formula & symmetry & functional & result \\
\hline
LaGe$_5$ & Immm & DFT-HSE06 & volume of the unit cell 252.4 Å³; number of atoms in the cell 12 \\
GaY$_2$LaO$_6$ & Pmmm & DFT-r2SCAN & unit cell volume 146.7 Å³; number of formula units Z 1; volume per atom 14.67 Å³ \\
Al$_2$B$_2$N$_3$P & Cm & PET-OMat-S (machine-learned potential) & unit-cell volume 176.2 Å³; number of formula units Z 2; volume per atom 11.02 Å³ \\
Sc2GaAl3N6 & Cm & DFT-PBEsol & unit cell volume (24 atoms) 280.8 Å³; volume per atom 11.70 Å³ \\
C$_3$H$_6$CrN$_2$O$_6$ & P2$_1$/m & rVV10 & unit cell volume 366.9 Å³; number of formula units Z 2 \\
ZnCdHg$_2$Se$_4$ & I$\bar{4}$2m & r2SCAN+rVV10 & unit-cell volume (16 atoms) 432.3 Å³; volume per atom 27.02 Å³ \\
AgIrS2 & R-3m & MS-B86bl & conventional cell volume (hexagonal axes) 235.9 Å³; number of atoms in the cell 12 \\
RbGeO$_6$I & P312 & DFT-HSE06 & unit cell volume 141.0 Å³; number of atoms in the cell 9 \\
BeBiI$_4$ & P422 & r2SCAN+rVV10 & cell volume 456.1 Å³; number of atoms in the cell 12 \\
P$_2$O$_2$Br$_8$ & P$\bar{1}$ & r2SCAN+rVV10 & volume of the conventional unit cell (12 atoms) 356.3 Å³; volume per atom 29.69 Å³ \\
CaAl2Si2-type Cd$_2$BaAs$_2$ & P$\bar{3}$m1 & PET-OMat-S (machine-learned potential) & volume of the unit cell (5 atoms) 142.3 Å³ \\
SrHfPt & P4/nmm & LAK & unit cell volume (6 atoms) 167.9 Å³ \\